[GAM] Pt3Au6ZnHg2 (space group Cmm2, #35), -2% isotropic strain within the (100) plane: density of states within about 0.4 eV of the Fermi level = 0.321 states/eV per atom, mean in-plane stress, positive in tension = -2.048 GPa
[vdW-DF2] Zn2SnPbAs2Sb2 (space group C2, #5): density of states within about 0.4 eV of the Fermi level = 0.249 states/eV per atom, energy of mixing from ZnSnAsSb and ZnPbAsSb in the I212121 structure = 0.688 meV/atom
[DFT-HSE06] Ti8ZnSb2 (space group P-1), neutral Ti vacancy (site 2 of 4), 33-atom cell (remark: doubtful: the average over energy may be far from the value at the Fermi level itself, and can even change the other way): density of states within about 0.4 eV of the Fermi level = 0.678 states/eV per atom
[SCAN+rVV10] ordered WReS2.5Te1.5 (space group P3m1, #156): density of states within about 0.4 eV of the Fermi level = 0.334 states/eV per atom
[DFT-PBEsol] Cr2NiAu (space group P4/mmm), +1.2% uniaxial strain along [110]: density of states within about 0.4 eV of the Fermi level = 1.069 states/eV per atom, largest spin moment on one atom = 2.125 μB, energy relative to the unstrained cell = 1.569 meV/atom, uniaxial stress, positive in tension = 3.360 GPa
[WC] ordered AlP0.5As0.5 (space group P4/mmm, #123): density of states within about 0.4 eV of the Fermi level = 0.336 states/eV per atom
[DFT-HSE06] MgCuSb (space group Cmc21, #36), Sn_Sb, site fraction 1/8: density of states within about 0.4 eV of the Fermi level = 0.113 states/eV per atom
[DFT-PBEsol] In6GaN7 (space group R-3, #148): density of states within about 0.4 eV of the Fermi level = 0.130 states/eV per atom
[DFT-r2SCAN] TiAl3Cu12 (space group Fmm2, #42), ε_[100] = +0.5%, uniaxial: density of states within about 0.4 eV of the Fermi level = 0.296 states/eV per atom, energy relative to the unstrained cell = 0.194 meV/atom, uniaxial stress, positive in tension = 1.185 GPa
[DFT-HSE06] MgY2Cu2 (space group P4/mbm, #127), Mg_Y^0, periodic cell with 30 atoms: density of states within about 0.4 eV of the Fermi level = 0.697 states/eV per atom
[DFT-r2SCAN] Hf3TiTa4Ge4 (space group I4mm): density of states within about 0.4 eV of the Fermi level = 0.412 states/eV per atom, highest zone-centre vibration of the computed cell = 250.4 cm⁻¹, energy of mixing from HfTaGe and TiTaGe in the P4/nmm structure = 8.250 meV/atom
[DFT-r2SCAN] Sc2Pt9Zn (space group P4/mmm, #123), V_Sc^0, periodic cell with 24 atoms: density of states within about 0.4 eV of the Fermi level = 0.762 states/eV per atom